Computed values

[HSE12s] AlPtV6 (Pm-3, No. 200): cell volume V (Z = 1) = 106.7 Å³, volume per atom = 13.34 Å³
[r²SCAN] Ga2SiF6 (Pnnm, No. 58): cell volume V = 306.4 Å³, number of atoms in the cell = 18
[rMS-RPBEl] BaMoPO6 (P312) (remark: not the ground state): unit cell volume (Z = 1) = 126.9 Å³, volume per atom = 14.10 Å³
[HSE06+D3] Sb6S3Se2Te4 (Cm, No. 8): conventional cell volume = 863.8 Å³, number of formula units Z = 2, volume per atom = 28.79 Å³